First-principles data

Formula, Space group, Method, Remark, Result
ZnRh2Nb, Pmmn, r²SCAN, -, C11 356 GPa; C12 131 GPa; C13 179 GPa; C22 287 GPa; C23 211 GPa; C33 315 GPa
Sr2CuSe3O9, P-1, r²SCAN, -, C11 77.7 GPa; C12 28.9 GPa; C13 38.0 GPa; C22 75.4 GPa; C23 35.5 GPa; C33 79.9 GPa
Mo2Ta, Cmcm, r²SCAN, -, C11 456 GPa; C12 147 GPa; C13 152 GPa; C22 391 GPa; C23 212 GPa; C33 399 GPa
PtRhZr2, Amm2, r²SCAN, -, C44 24.0 GPa; C55 56.3 GPa; C66 75.5 GPa
Ag3O8C2, P21/c, r²SCAN, -, C44 25.6 GPa; C55 22.8 GPa; C66 18.9 GPa; C15 12.0 GPa; C25 8.0 GPa; C35 4.8 GPa
Er3PrS6, P21/m, r²SCAN, -, C11 132 GPa; C12 39.7 GPa; C13 57.7 GPa; C22 140 GPa; C23 54.2 GPa; C33 144 GPa
Cs2KRh(CN)6, P21/c, r²SCAN, -, C11 19.7 GPa; C12 16.0 GPa; C13 10.7 GPa; C22 28.3 GPa; C23 10.3 GPa; C33 24.7 GPa
Sr3RhSn3, C2/m, r²SCAN, -, C11 64.8 GPa; C12 28.5 GPa; C13 27.2 GPa; C22 81.0 GPa; C23 32.5 GPa; C33 81.8 GPa
Sn2IrY, Cmcm, r²SCAN, -, C44 26.6 GPa; C55 74.2 GPa; C66 37.2 GPa
Sn4AuNiSr2, Amm2, r²SCAN, -, C44 23.4 GPa; C55 37.2 GPa; C66 31.5 GPa
ordered Ba0.75Sr0.25Pt2, R3m, r²SCAN, -, C11 183 GPa; C12 89.5 GPa; C13 85.0 GPa; C33 187 GPa; C44 42.5 GPa; C14 -6.5 GPa
In8Bi3, C2/m, r2SCAN+rVV10, -, C46 3.4 GPa
SrI2·H2O, Pnma, r²SCAN, -, C11 10.3 GPa; C12 10.6 GPa; C13 10.2 GPa; C22 43.2 GPa; C23 16.5 GPa; C33 41.4 GPa
SrPdSn2, R-3m, r²SCAN, -, C11 118 GPa; C12 47.7 GPa; C13 35.5 GPa; C33 62.7 GPa; C44 31.8 GPa; C14 19.2 GPa
Sc2Pt4Al3, Cmce, r²SCAN, elastically unstable, C44 56.3 GPa; C55 91.2 GPa; C66 -9.0 GPa
PdTiHf2, P4/mmm, r²SCAN, -, C11 166 GPa; C12 102 GPa; C13 106 GPa; C33 187 GPa; C44 55.2 GPa; C66 60.9 GPa